When Zr2InN [R-3m] is calculated with vdW-DF3-opt2 (remark: doubtful: it includes the strain energy of another functional's geometry), the E_f is -1.19 eV atom⁻¹.
When rhombohedral InSb₃SeTe₅ [No. 160] is calculated with HSE06+D3(BJ) (remark: doubtful: it includes the strain energy of another functional's geometry), the E_f is -0.20 eV atom⁻¹.
When orthorhombic Sr₂In₃Bi₃ [No. 47] is calculated with r2SCAN+rVV10, the E_f is -0.50 eV atom⁻¹.
We ran DFT-r2SCAN on triclinic SrTiTeO₅ [No. 2] and found that its E_f is -2.53 eV atom⁻¹.
We ran DFT-PBEsol on trigonal WIr₂Si₂ [No. 164] and found that its E_f is -0.24 eV atom⁻¹.
When monoclinic ordered SrZr₀.₅Ti₀.₅O₃ [No. 14] is calculated with DFT-r2SCAN, the E_f is -3.56 eV atom⁻¹.
We ran DFT-r2SCAN on tetragonal ScTi₂Al₅ [No. 139] and found that its E_f is -0.46 eV atom⁻¹.
When monoclinic Ba₈MgAu₄ [No. 12] is calculated with DFT-r2SCAN, the E_f is -0.48 eV atom⁻¹.
When a random solid solution of Ni₀.₃₃₃Zn₂.₆₆₇V₂O₈ [No. 64] is calculated with r2SCAN+U, the E_f is -2.06 eV atom⁻¹.
We ran revPBE on spinel CdCr2O4 [Fd-3m] and found that its E_f is -1.61 eV atom⁻¹.
We ran DFT-r2SCAN on tetragonal TaRhCu₂ [No. 119] and found that its E_f is -0.20 eV atom⁻¹.
When hexagonal Sc₂WB₆ [No. 191] is calculated with DFT-r2SCAN, the E_f is -0.81 eV atom⁻¹.